First-principles data

NEVPT2 predicts that monoclinic wolframite NbScO4 has an energy of Cr³⁺'s ⁴T2 band of 1.805 eV and an energy of Cr³⁺'s ⁴T1(F) band of 2.82 eV.